Computed values

Cs3Bi (Fm-3m)
functional: PBEsol
volume of the conventional unit cell: 776.9 Å³
number of atoms in the cell: 16
volume per atom: 48.56 Å³

TeCl2 (tellurium(II) chloride) (P42/mnm, #136)
functional: rev-vdW-DF2
cell volume V: 227.6 Å³
number of formula units Z: 2

ScPt6Ag (P4/mmm, #123)
functional: r²SCAN+SOC
volume of the unit cell (8 atoms): 125.5 Å³

EuGe15SiTe31 (P1, #1)
functional: r²SCAN+rVV10
volume of the unit cell (48 atoms): 1603 Å³